* PtCu4 [I4/m]: r2SCAN+SOC density of states N(E) averaged over approximately EF ± 0.2 eV 0.330 states/eV per atom
* YZrGa₄ [I4̄m2]: r2SCAN bulk elastic modulus 83 GPa